First-principles data

Calculations on Rb2GeF2Cl4 (I4/mmm) (on the lattice of Cs2GeF2Cl4) with DFT (PBEsol) yield a lowest zone-centre optic mode frequency (negative when imaginary) of -33.32 cm⁻¹, an average high-frequency dielectric constant of 2.423, a n_avg (long-wavelength limit, mean over directions) of 1.557 and an optical anisotropy Δn (n_e − n_o) of -0.090.
Calculations on the Co-Mn-Ni compound CoMn2Ni (P4/mmm, #123) with DFT-LDA (remark: not the ground state; doubtful) yield a lowest zone-centre optic mode frequency (negative when imaginary) of 79.02 cm⁻¹.
With SevenNet-l3i5 (machine-learned potential), we obtain for Sb3SiV2 (P-4m2, #115) a lowest zone-centre optic mode frequency (negative when imaginary) of 80.50 cm⁻¹.
With Stillinger-Weber (force field), we obtain for Hg4SSeTe2 (I-42m, #121) (-1.2% uniaxial strain along [110]) a lowest zone-centre optic mode frequency (negative when imaginary) of 56.99 cm⁻¹.
Calculations on the indium aluminum arsenide In4AlAs5 (R3m, #160) with r2SCAN meta-GGA yield a lowest zone-centre optic mode frequency (negative when imaginary) of 33.84 cm⁻¹.
Calculations on L10 NiFe (P4/mmm) (+2.4% shear strain between [001] and [100]) with HSE06 hybrid DFT (remark: doubtful: it relaxed to a cell whose proportions differ from the given one's by over 8%) yield a lowest zone-centre optic mode frequency (negative when imaginary) of 217.1 cm⁻¹.
Calculations on the cesium actinium fluoride CsAcF4 (P4/mmm, #123) with SevenNet-l3i5 (machine-learned potential) yield a lowest zone-centre optic mode frequency (negative when imaginary) of 51.06 cm⁻¹.
Calculations on the Sc-Ag-Cd compound ScAgCd2 (Fm-3m, #225) (+1.6% biaxial strain in the (111) plane) with HSE06 hybrid DFT yield a lowest zone-centre optic mode frequency (negative when imaginary) of 90.09 cm⁻¹.
Calculations on Be4OSe3 (P-43m, #215) with DFT (PBEsol) yield a lowest zone-centre optic mode frequency (negative when imaginary) of 144.1 cm⁻¹, an average high-frequency dielectric constant of 6.162, a n_avg (long-wavelength limit, mean over directions) of 2.482 and an optical anisotropy Δn (n_e − n_o) of 0.000.
With MACE-MPA-0 (machine-learned potential), we obtain for the V-Mo compound VMo3 (P4/mmm, #123) a lowest zone-centre optic mode frequency (negative when imaginary) of 174.4 cm⁻¹.
Calculations on Ti6AlSn (P4/mmm) with PET-OMAD-S (machine-learned potential) yield a lowest zone-centre optic mode frequency (negative when imaginary) of 127.4 cm⁻¹.
With HSE06 hybrid DFT, we obtain for the Ti-W-In compound Ti2WIn (P4/mmm, #123) (+3% uniaxial strain along [110], other dimensions held) a lowest zone-centre optic mode frequency (negative when imaginary) of 108.6 cm⁻¹.
Calculations on BAlAs2 (Pmm2) (-3% biaxial strain in the (001) plane) with r2SCAN meta-GGA yield a lowest zone-centre optic mode frequency (negative when imaginary) of 68.70 cm⁻¹.
With PET-MAD-S 1.6 (machine-learned potential), we obtain for the Mg-Pd compound MgPd5 (Cmmm, #65) (+2.4% biaxial strain in the (001) plane, other dimensions held) a lowest zone-centre optic mode frequency (negative when imaginary) of 100.5 cm⁻¹.
With r2SCAN meta-GGA, we obtain for CFSr (C2/m, #12) a lowest zone-centre optic mode frequency (negative when imaginary) of 79.78 cm⁻¹, an average high-frequency dielectric constant of 2.712 and a n_avg (long-wavelength limit, mean over directions) of 1.647.
With r2SCAN meta-GGA, we obtain for the strontium hafnium oxide SrHfO3 (Cmcm, #63) (-2% biaxial strain in the (001) plane) a lowest zone-centre optic mode frequency (negative when imaginary) of -72.77 cm⁻¹, an average high-frequency dielectric constant of 4.097 and a n_avg (long-wavelength limit, mean over directions) of 2.024.